Simulation summary

When Na3SeO4F [I4/mcm] is calculated with DFT-PBEsol, the electron effective mass m* is 0.57 m0.